Hf2InKSe6 (Amm2), under an applied pressure of 4 GPa | GGA-PBEsol (remark: doubtful: the cell's symmetry or starting geometry may have kept it from a lower structure) | longest In bond length in the first coordination shell: 2.813 Å | volumetric change: -7.154 %